First-principles data

DFT (r2SCAN) run on Ir5Sn7 [I4mm] finished: unit cell volume (24 atoms) = 478.6 Å³
HISS run on TaNb5 [Cmmm] finished: unit-cell volume (Z = 2) = 215.3 Å³
r2SCAN+rVV10 run on V2WO8 [Cmm2] finished: cell volume = 279.8 Å³, number of atoms in the cell = 22
DFT (r2SCAN) run on NaGe3P3 [Pmc21] finished: unit cell volume = 318.9 Å³, number of atoms in the cell = 14
DFT (r2SCAN) run on wurtzite cadmium sulphide finished: unit cell volume = 101.9 Å³, number of formula units Z = 2
hybrid DFT (HSE06) run on ScPbIO6 [P312] finished: unit cell volume = 132.3 Å³, number of atoms in the cell = 9, volume per atom = 14.70 Å³
r2SCAN+U run on Na2MnOF4 [Immm] finished: unit cell volume = 225.1 Å³, number of atoms in the cell = 16, volume per atom = 14.07 Å³
PET-OMat-S (machine-learned potential) run on InAuNiSn [P3m1] finished: unit cell volume (Z = 1) = 80.70 Å³
DFT (r2SCAN) run on HfWRu [I4/mmm] finished: volume of the conventional unit cell = 397.0 Å³, number of atoms in the cell = 24
B3LYP run on C15 LaRu2 [Fd-3m] finished: unit cell volume (Z = 8) = 476.9 Å³, volume per atom = 19.87 Å³
DFT-PBEsol run on Ge4SSe3 [Pmmm] finished: cell volume V (8 atoms) = 167.2 Å³
DFT-PBEsol run on Mg3Ru2 [P4_132] finished: cell volume = 326.0 Å³, number of formula units Z = 4
DFT-PBE run on zinc-blende ScN [F-43m] finished: cell volume = 117.3 Å³, number of atoms in the cell = 8
GFN1-xTB (tight binding) run on In3AlN4 [Pmc2_1] finished: unit-cell volume = 255.8 Å³, number of formula units Z = 2
DFT-PBE run on NaLaHf2O6 [P4/mmm] finished: cell volume (10 atoms) = 138.2 Å³, volume per atom = 13.82 Å³
DFT-PBEsol run on Co2AlGe2 [P-3m1] finished: unit-cell volume = 66.02 Å³, number of atoms in the cell = 5
MACE-MPA-0 (machine-learned potential) run on AuGe4 [Ccce] finished: cell volume (Z = 4) = 393.2 Å³, volume per atom = 19.66 Å³
rigid-ion Morse (force field) run on BaMgO2 [Pnma] finished: cell volume (Z = 4) = 252.4 Å³
DFT-PBEsol run on AlCu [R-3m] finished: unit cell volume (hexagonal axes) = 80.34 Å³, number of formula units Z = 3
DFT-PBEsol run on Au2Hg2Sc2TeS5 [P1] finished: cell volume V (12 atoms) = 293.9 Å³, volume per atom = 24.49 Å³
r2SCAN+U+rVV10 run on Ga2TiO4Se [Pnma] finished: conventional cell volume = 425.6 Å³, number of atoms in the cell = 32, volume per atom = 13.30 Å³
r2SCAN+rVV10 run on W2SiS6 [P-3m1] finished: volume of the conventional unit cell = 163.1 Å³, number of formula units Z = 1
r2SCAN+rVV10 run on vanadium(III) chloride [R-3] finished: unit cell volume (hexagonal axes) = 550.6 Å³, number of atoms in the cell = 24
PET-OMat-S (machine-learned potential) run on YSc2Al2N5 [R3m] finished: conventional cell volume (hexagonal axes, 30 atoms) = 327.3 Å³, volume per atom = 10.91 Å³